First-principles data

tetragonal Al₅IrTi in #123 by HSE → bulk modulus B0 129 GPa
monoclinic AsBePSn in #9 by r²SCAN → 11 component of the elastic stiffness tensor in Voigt notation 150 GPa, 12 component of the elastic stiffness tensor in Voigt notation 22.1 GPa, 13 component of the elastic stiffness tensor in Voigt notation 48.0 GPa, 22 component of the elastic stiffness tensor in Voigt notation 150 GPa, 23 component of the elastic stiffness tensor in Voigt notation 47.8 GPa, 33 component of the elastic stiffness tensor in Voigt notation 122 GPa
hexagonal Se₈Ta₄Ti in #194 by r²SCAN → Fermi-level density of states 0.34 per eV per atom
hexagonal Ir₃RuSm₂ in #194 by r²SCAN → volume 18.2 Å³ per atom
MgZnPdO4 in Imma by r²SCAN → square root of the per-axis mean-square displacement (MSD) of Mg at 0 K 0.048 Å, square root of the per-axis mean-square displacement (MSD) of Zn at 0 K 0.041 Å, square root of the per-axis mean-square displacement (MSD) of Pd at 0 K 0.029 Å, square root of the per-axis mean-square displacement (MSD) of O at 0 K 0.051 Å
tetragonal Gd₂MoO₆ in #121, at 16 GPa by PBEsol+SOC → maximum atom-resolved spin moment 6.729 Bohr magnetons, maximum absolute site-resolved orbital moment m_orb 0.014 Bohr magnetons
Ir2CoAl in P3m1, (11-20) surface, 8.1 Å film by HSE → calculated electronic band gap 0.00 eV
In2SbAs in P-4m2 by r2SCAN+rVV10 → shear modulus G 25 GPa, tensile modulus 64 GPa
sapphire (Al₂O₃), complex of Al-site Ge and Al-site Ti by r²SCAN (remark: some electrons of Ge_Al–Ti_Al(-3) may be the host's own) → E(2-/3-) - E_VBM 6.96 eV, E(3-/4-) - E_VBM 7.12 eV
orthorhombic Ga₃NiSr in #63 by r²SCAN → imaginary part of the dielectric constant due to interband transitions at 3 eV 13, imaginary part of the dielectric constant due to interband transitions at 5 eV 7.7
orthorhombic Cs₂O₄W in #62 by r²SCAN → average Bader charge of Cs 0.89 e, average Bader charge of W 2.85 e, average Bader charge of O -1.16 e
tetragonal Co₄CuMnSn₂ in #123, 1 + 1 superlattice by GGA-PBEsol → elastic constant C13 174.8 GPa, elastic constant C33 224.3 GPa, elastic constant C44 120.5 GPa, maximum atom-resolved spin moment 2.871 Bohr magnetons, Poisson's ratio (Hill) 0.329, vL (polycrystal) 5.372 km/s
Y6FeBi2 in P-62m by r2SCAN+rVV10 → Fermi-level density of states 0.63 per eV per atom
NbSeTe, sheet by DFT-LDA → density of states within about 0.2 eV of the Fermi energy 1.049 states/eV per atom
Rh3Ir5 in P4/mmm by r²SCAN → volume 14.0 Å³ per atom
anti-K2NiF4-type Br₂K₄O by r2SCAN+rVV10 shifted to the HSE06 gap → long-wavelength refractive index 1.61, clamped-ion dielectric permittivity ε(∞) 2.60, index of refraction at 589 nm 1.66, optical birefringence (λ → ∞) 0.018, double refraction for 589 nm light 0.009, threshold energy for direct absorption of 1 per micrometer 2.69 eV
monoclinic Co₃FeNi₂ in #10 by GGA-PBEsol → lowest zone-center optical phonon frequency (negative if imaginary) 124.0 cm-1
Rb2VSe3 in C2/m by r2SCAN+rVV10 → average QTAIM atomic volume of Rb 29.3 Å3, average QTAIM atomic volume of V 11.5 Å3, average QTAIM atomic volume of Se 42.5 Å3
orthorhombic NaNpO₄ in #65 by r²SCAN → energy above the hull (EAH) 68 meV/atom, cohesive energy of the solid 5.34 eV/atom, theoretical density 6.30 g/cm³, formation energy E_f calculated with spin–orbit coupling (SOC) -2.587 eV/atom
orthorhombic Hg₄MgSe₄Te in #44 by GGA-PBEsol → lowest zone-center optical phonon frequency (negative if imaginary) 17.20 cm-1
trigonal AlAuHfNi in #164 by r²SCAN → density of states at the Fermi level with spin-orbit coupling 0.44 per eV per atom
orthorhombic C₆MoSi₄Zr in #25 by PBEsol+DMFT → maximum dynamically screened moment of a d shell in the paramagnetic state 0.130 Bohr magnetons, maximum equal-time d-shell moment 1.716 Bohr magnetons, m*/m_band 1.068
hexagonal Ca₆InN₅ in #193 by r²SCAN → zz component of the Ca electric-field-gradient tensor in its principal axis system 2.99 ×10²¹ V/m², Ca quadrupolar asymmetry parameter ηQ 0.53, magnitude of the Ca quadrupole coupling constant 2.95 MHz, Ca NQR frequency ν_NQR (highest line) 0.613 MHz, zz component of the In electric-field-gradient tensor in its principal axis system 37.4 ×10²¹ V/m², In quadrupolar asymmetry parameter ηQ 0.00
hexagonal As₂BZr₆ in #189 by r²SCAN → R(450 nm) 41 %, R(550 nm) 59 %, R(633 nm) 58 %, R(650 nm) 58 %
fcc Cu (110)/rhombohedral ZnSnF₆ (01-12) by r2SCAN+rVV10 (remark: this method failed a lab check: work of separation) → interface separation energy 0.498 J m-2
monoclinic Bi₂F₈Fe in #12, +1.5% biaxial strain in the (001) plane by PET-OMat-S (machine-learned potential) → volume 15.4 Å³ per atom
hexagonal GaRhTh in #189 by r²SCAN → (1/ρ)(dρ/dT) at 300 K 0.35 % per K, electrical resistivity at 77 K 9.7 μΩ-cm, lowest 8 nm nanowire resistivity among the three axes at 300 K 48 μΩ-cm, current-weighted carrier mean free path ℓ (300 K) 3.8 nm, Drude lifetime τD at T = 300 K 8.9 fs, electronic part of the thermal conductivity at 300 K derived from the electrical resistivity via the W–F law 15 W/(m·K)
hexagonal C₂SbSc₄Sn in #187 by PET-OMAD-S (machine-learned potential) → lowest zone-center optical phonon frequency (negative if imaginary) 54.41 cm-1
monoclinic CNNbV in #12, at 3 GPa by GGA-PBEsol → density of states within about 0.2 eV of the Fermi energy 0.393 states/eV per atom
monoclinic NaO₂S in #13 by r²SCAN → electron effective mass at 3° from [101] 0.71 m0, electron effective mass along [10−1] 13 m0, electron effective mass along the b axis 14 m0
orthorhombic Ag₃S₄Sb in #31 by r²SCAN → square root of the per-axis mean-square displacement (MSD) of Ag at 0 K 0.059 Å, square root of the per-axis mean-square displacement (MSD) of Sb at 0 K 0.040 Å, square root of the per-axis mean-square displacement (MSD) of S at 0 K 0.058 Å
hexagonal BaPtSb in #187, neutral Ba vacancy, Ba-rich by r2SCAN+rVV10 → unrelaxed defect formation energy 4.98 eV, ΔM_tot 0.0 Bohr magnetons